First-principles data

When the (001) facet of AlTa$_3$ (Cmcm, No. 63) is calculated with DFT (LDA), the surface energy is 2.53 J/m2.